First-principles data

Li2SOH2 (space group Pmn21) was studied in r²SCAN+rVV10, where its conventional cell volume equals 129.6 Å³ and its number of formula units Z equals 2.
Within SCAN, ordered Al0.5In0.5 (space group P4/mmm) is found to have a conventional cell volume (2 atoms) of 41.76 Å³ and a volume per atom of 20.88 Å³.
Si2S (space group Cmcm) was studied in r²SCAN+D4, where its unit cell volume equals 255.4 Å³ and its number of atoms in the cell equals 12.
Within GFN1-xTB (tight binding), NaCl-type boron arsenide is found to have a unit cell volume of 91.69 Å³ and a number of atoms in the cell of 8.
lithium iron phosphate (space group I-4) was studied in PET-OMat-S (machine-learned potential), where its volume of the unit cell equals 175.8 Å³ and its number of atoms in the cell equals 14.
CsCu2Sb (space group P4212) was studied in vdW-DF3-opt2, where its volume of the conventional unit cell (8 atoms) equals 225.9 Å³.
Ba3ScB9O18 (space group P63/m) was studied in r²SCAN, where its conventional cell volume (Z = 2) equals 729.7 Å³.
Within r²SCAN, Ti2GaC (space group R3m) is found to have a unit cell volume (hexagonal axes) of 163.7 Å³ and a number of formula units Z of 3.
Rb2SrSnBr6 (space group P21/c) was studied in SevenNet-0 (machine-learned potential), where its conventional cell volume equals 787.3 Å³, its number of formula units Z equals 2 and its volume per atom equals 39.37 Å³.
Within PBEsol, Sn5SeTe4 (space group I4/mmm) is found to have a volume of the unit cell of 603.3 Å³, a number of atoms in the cell of 20 and a volume per atom of 30.17 Å³.
molybdenum sulfide selenide (space group P-3m1) was studied in r²SCAN+rVV10, where its unit cell volume (Z = 2) equals 117.1 Å³.
Within PBE, GeSiCSn (space group Pmm2) is found to have a unit-cell volume (Z = 1) of 74.49 Å³.
Cs2AlH3F2 (space group Amm2) was studied in LDA, where its cell volume V equals 291.7 Å³ and its number of atoms in the cell equals 16.
C4H9NO4Te (space group Pc) was studied in HSE06+D3, where its cell volume equals 396.8 Å³ and its number of atoms in the cell equals 38.
Within PBE, BaNiMn2O6 (space group C2/m) is found to have a unit cell volume of 273.0 Å³ and a number of atoms in the cell of 20.
CaSrTi2O6 (space group Pmm2) was studied in r²SCAN, where its volume of the conventional unit cell equals 118.2 Å³, its number of formula units Z equals 1 and its volume per atom equals 11.82 Å³.
Within PBEsol, Zr2Ta2AgAu (space group P4mm) is found to have a unit-cell volume of 111.8 Å³ and a number of formula units Z of 1.
KReO2F4 (space group P-421m) was studied in r²SCAN+rVV10, where its cell volume V (16 atoms) equals 276.0 Å³.
Within PET-MAD-S 1.6 (machine-learned potential), InBP2 (space group P3m1) is found to have a volume of the conventional unit cell (4 atoms) of 72.56 Å³ and a volume per atom of 18.14 Å³.
Within r²SCAN, KBrCl2 (space group P63/mmc) is found to have a cell volume V (Z = 2) of 321.5 Å³.
Within r²SCAN, MgRh2Sb (space group Fm-3m) is found to have a unit cell volume of 251.2 Å³, a number of atoms in the cell of 16 and a volume per atom of 15.70 Å³.
Within r²SCAN, IrAlO4 (space group Cmmm) is found to have a cell volume (Z = 2) of 117.9 Å³.
K3NbSeTe3 (space group R3m) was studied in r²SCAN, where its cell volume (hexagonal axes) equals 913.2 Å³ and its number of atoms in the cell equals 24.
Within rVV10, titanite (calcium titanium silicate) (space group C2/c) is found to have a unit cell volume (32 atoms) of 377.6 Å³ and a volume per atom of 11.80 Å³.